First-principles data

InCu4Sb [F-43m] was studied in PBEsol, where its cell volume equals 362.6 Å³, its number of atoms in the cell equals 24 and its volume per atom equals 15.11 Å³.
SnNi3 [I4/mmm] was studied in r2SCAN, where its cell volume V (8 atoms) equals 100.5 Å³ and its volume per atom equals 12.56 Å³.
CuTi4Te8 [F-43m] was studied in PET-OMat-S (machine-learned potential), where its unit-cell volume (52 atoms) equals 1406 Å³.
FeCa15S16 [I4/mmm] was studied in r2SCAN, where its cell volume (Z = 2) equals 1450 Å³.
Within r2SCAN, In2LuBa [P4/mmm] is found to have a unit-cell volume (4 atoms) of 123.3 Å³.
Within r2SCAN+rVV10, AgK2SbTe3 [P213] is found to have a volume of the conventional unit cell (Z = 4) of 1027 Å³ and a volume per atom of 36.68 Å³.
SnZr4C2P [P-6m2] was studied in r2SCAN, where its unit cell volume (Z = 1) equals 135.9 Å³ and its volume per atom equals 16.99 Å³.
Within r2SCAN, Ni4Pd3Pt [I4/mmm] is found to have a cell volume V (16 atoms) of 207.3 Å³ and a volume per atom of 12.96 Å³.
Within HSE06+D3, Bi4As2Se3 [P-3m1] is found to have a volume of the unit cell of 242.7 Å³ and a number of formula units Z of 1.
Within r2SCAN, TmAl3C3 [P63/mmc] is found to have a cell volume of 171.2 Å³ and a number of formula units Z of 2.
Mg2Cu3Ge [P63/mmc] was studied in SevenNet-0 (machine-learned potential), where its conventional cell volume (12 atoms) equals 179.4 Å³.
Within rSCAN, Al3AsSb2 [I-4m2] is found to have a unit cell volume of 326.3 Å³ and a number of formula units Z of 2.
Within r2SCAN+U, NpCoBaO5 [C2/c] is found to have a unit cell volume (32 atoms) of 517.8 Å³.
Hg4Mg2Se5S [Cm] was studied in PET-OMat-S (machine-learned potential), where its conventional cell volume (Z = 2) equals 689.3 Å³.
Within r2SCAN, TaZrCaKO6 [F-43m] is found to have a volume of the conventional unit cell of 535.2 Å³ and a number of atoms in the cell of 40.
SnHgSe2 [P4/mmm] was studied in SCAN, where its unit cell volume equals 100.3 Å³, its number of atoms in the cell equals 4 and its volume per atom equals 25.09 Å³.
In2SnAu [Pm] was studied in SevenNet-0 (machine-learned potential), where its cell volume (4 atoms) equals 102.3 Å³ and its volume per atom equals 25.57 Å³.
La6Ir2SeS3 [C2/m] was studied in r2SCAN+rVV10, where its volume of the unit cell equals 638.2 Å³, its number of formula units Z equals 2 and its volume per atom equals 26.59 Å³.
Within PBEsol, MgNb2O6 [P2/c] is found to have a unit cell volume of 416.3 Å³ and a number of atoms in the cell of 36.
GaAg4Pt4 [C2/m] was studied in revTPSS, where its unit-cell volume (Z = 4) equals 584.3 Å³.
Within PBEsol, Ag [Im-3m] is found to have a unit cell volume of 33.49 Å³ and a number of atoms in the cell of 2.
Within r2SCAN+U, CoCuRbO2 [P21] is found to have a volume of the conventional unit cell (80 atoms) of 1508 Å³ and a volume per atom of 18.85 Å³.
cubic trivanadium silicide was studied in PBEsol, where its volume of the unit cell equals 100.6 Å³ and its number of atoms in the cell equals 8.
Within r2SCAN+rVV10, NdSb3Te6 [P21/m] is found to have a conventional cell volume (20 atoms) of 681.4 Å³ and a volume per atom of 34.07 Å³.
Within r2SCAN+rVV10, C13H11CuN3O6 [P-1] is found to have a unit cell volume of 629.7 Å³ and a number of formula units Z of 2.
Within LDA, Hf2BaSrO6 [P4/mmm] is found to have a cell volume V (10 atoms) of 136.8 Å³ and a volume per atom of 13.68 Å³.
Within RPBE, strontium (Sr) [Fm-3m] is found to have a cell volume (4 atoms) of 233.3 Å³ and a volume per atom of 58.33 Å³.
MgSeO [P213] was studied in r2SCAN, where its conventional cell volume (12 atoms) equals 178.3 Å³ and its volume per atom equals 14.86 Å³.
Within r2SCAN, Ni7La3Ge4 [C2/m] is found to have a cell volume of 469.8 Å³, a number of formula units Z of 2 and a volume per atom of 16.78 Å³.
GaAgSc [Immm] was studied in r2SCAN, where its unit cell volume (12 atoms) equals 221.1 Å³.
NiMgSiO4 [Pnma] was studied in r2SCAN+U, where its cell volume equals 287.6 Å³, its number of formula units Z equals 4 and its volume per atom equals 10.27 Å³.
Rh5Os2Ta4Hf2Sb5Te2 [C2] was studied in r2SCAN, where its cell volume equals 832.4 Å³, its number of formula units Z equals 2 and its volume per atom equals 20.81 Å³.